Computed values

With r²SCAN shifted to the HSE06 gap, we obtain for Rb2LiAlF6 [No. 166] an onset of direct absorption at 1 per μm of 10.12 eV, a calculated onset above band gap of 0.32 eV, an onset of direct absorption at 10 per μm of 10.73 eV, a direct absorption at 589 nm of 0.00 per μm and an efficiency of an ideal solar cell 0.5 μm thick by direct absorption of 0.0 %.
Calculations on Pb2MgSnCl8 [No. 10] with r²SCAN shifted to the HSE06 gap + SOC yield an onset of direct absorption at 1 per μm of 3.47 eV, a calculated onset above band gap of 0.25 eV, an onset of direct absorption at 10 per μm of 3.66 eV, a direct absorption at 589 nm of 0.00 per μm and an efficiency of an ideal solar cell 0.5 μm thick by direct absorption of 1.2 %.
Calculations on thenardite-type silver sulphate with r²SCAN shifted to the HSE06 gap yield an onset of direct absorption at 1 per μm of 4.10 eV, a calculated onset above band gap of 1.09 eV, an onset of direct absorption at 10 per μm of 6.12 eV, a direct absorption at 589 nm of 0.00 per μm and an efficiency of an ideal solar cell 0.5 μm thick by direct absorption of 0.3 %.
Calculations on C12H7FO3 [No. 2] with r²SCAN+rVV10 shifted to the HSE06 gap yield an onset of direct absorption at 1 per μm of 3.69 eV, a calculated onset above band gap of 0.25 eV, an onset of direct absorption at 10 per μm of 3.70 eV, a direct absorption at 589 nm of 0.00 per μm and an efficiency of an ideal solar cell 0.5 μm thick by direct absorption of 0.5 %.
With r²SCAN shifted to the HSE06 gap, we obtain for iridium trifluoride [No. 167] an onset of direct absorption at 1 per μm of 3.42 eV, a calculated onset above band gap of 0.19 eV, an onset of direct absorption at 10 per μm of 3.55 eV, a direct absorption at 589 nm of 0.00 per μm and an efficiency of an ideal solar cell 0.5 μm thick by direct absorption of 1.6 %.
Calculations on CrSO4 [No. 63] with r²SCAN+U shifted to the HSE06 gap yield an onset of direct absorption at 1 per μm of 3.15 eV, a calculated onset above band gap of 0.21 eV, an onset of direct absorption at 10 per μm of 4.02 eV, a direct absorption at 589 nm of 0.00 per μm and an efficiency of an ideal solar cell 0.5 μm thick by direct absorption of 3.3 %.
With r²SCAN shifted to the HSE06 gap, we obtain for Na2CdGe2S6 [Cc] an onset of direct absorption at 1 per μm of 3.57 eV, a calculated onset above band gap of 0.14 eV, an onset of direct absorption at 10 per μm of 4.01 eV, a direct absorption at 589 nm of 0.00 per μm and an efficiency of an ideal solar cell 0.5 μm thick by direct absorption of 1.0 %.
With r²SCAN shifted to the HSE06 gap, we obtain for ordered K1.5Na0.5BeF4 [No. 164] an onset of direct absorption at 1 per μm of 9.46 eV, a calculated onset above band gap of 0.19 eV, an onset of direct absorption at 10 per μm of 10.31 eV, a direct absorption at 589 nm of 0.00 per μm and an efficiency of an ideal solar cell 0.5 μm thick by direct absorption of 0.0 %.